DFT results

r²SCAN run on triclinic AlBr3Cl2SeTeY2 [P-1, #2] finished: modulus of elasticity in shear = 5 GPa, Young modulus = 13 GPa
r²SCAN run on trigonal ordered Cd0.2Zn0.8S [P3m1, #156] finished: modulus of elasticity in shear = 29.6 GPa, Young modulus = 78.1 GPa, Poisson's ratio ν = 0.32, theoretical density = 4.29 g/cm3, bulk modulus of elasticity = 72.7 GPa, universal anisotropy factor AU = 0.28